r2SCAN+rVV10 with HSE06 band edges gives Pm-3m KTaO3(110) on F-43m ZnSe(110) a valence-band offset (KTaO₃ minus ZnSe) of -3.36 eV and a conduction-band offset (KTaO₃ minus ZnSe) of -2.28 eV. HSE predicts that the tetragonal CuInSe₂(103)/tetragonal AgGaSe₂(103) interface, fit 2 (remark: not checked against measurements) has a valence-band offset (CuInSe₂ minus AgGaSe₂) of 0.35 eV and a conduction-band offset (CuInSe₂ minus AgGaSe₂) of -0.31 eV. r2SCAN+rVV10 with HSE06 band edges gives the cubic Xe(111)/hexagonal CuAlO₂(101̄0) interface a valence-band offset (Xe minus CuAlO₂) of -1.97 eV and a conduction-band offset (Xe minus CuAlO₂) of 1.50 eV. r2SCAN+rVV10 with HSE06 band edges gives the tetragonal AlInP₂(100) [zincblende (110)]/tetragonal CuInSe₂(110) interface (remark: not checked against measurements) a valence-band offset (AlInP₂ minus CuInSe₂) of -0.39 eV and a conduction-band offset (AlInP₂ minus CuInSe₂) of 1.06 eV. r2SCAN+rVV10 with HSE06 band edges gives the wurtz-stannite Cu₂MgSiS₄(010)/enargite-type Cu₃PSe₄(010) interface a valence-band offset (Cu₂MgSiS₄ minus Cu₃PSe₄) of -0.87 eV and a conduction-band offset (Cu₂MgSiS₄ minus Cu₃PSe₄) of 1.16 eV. r2SCAN+rVV10 with HSE06 band edges predicts that the cubic Rb₂Te(110)/cubic RbBr(110) interface has a valence-band offset (Rb₂Te minus RbBr) of 2.33 eV and a conduction-band offset (Rb₂Te minus RbBr) of -0.51 eV. r2SCAN+rVV10 with HSE06 band edges gives the antifluorite Mg₂Si(110)/rock-salt MgO(100) interface a valence-band offset (Mg₂Si minus MgO) of 3.33 eV and a conduction-band offset (Mg₂Si minus MgO) of -2.82 eV. r2SCAN+rVV10 with HSE06 band edges gives the monoclinic Al₂O₃(100)/tetragonal SnF₄(001) interface a valence-band offset (Al₂O₃ minus SnF₄) of 4.61 eV and a conduction-band offset (Al₂O₃ minus SnF₄) of 5.71 eV. r2SCAN+rVV10 with HSE06 band edges predicts that the rhombohedral Bi₂Se₃(0001)/tetragonal CsN₃(110) interface has a valence-band offset (Bi₂Se₃ minus CsN₃) of -0.841 eV and a conduction-band offset (Bi₂Se₃ minus CsN₃) of -6.02 eV. r2SCAN+rVV10 with HSE06 band edges gives P3221 SiO2(10-10) on R-3c IrF3(01-12) a valence-band offset (SiO₂ minus IrF₃) of -2.88 eV and a conduction-band offset (SiO₂ minus IrF₃) of 1.75 eV. r2SCAN+rVV10 with HSE06 band edges gives the ferroelectric orthorhombic ZrO₂(110)/monoclinic ScNbO₄(110) interface a valence-band offset (ZrO₂ minus ScNbO₄) of 0.105 eV and a conduction-band offset (ZrO₂ minus ScNbO₄) of 0.470 eV. r2SCAN+rVV10 with HSE06 band edges gives the tetragonal SnO(001)/monoclinic AlNbO₄(201̄) interface a valence-band offset (SnO minus AlNbO₄) of 2.55 eV and a conduction-band offset (SnO minus AlNbO₄) of -2.32 eV.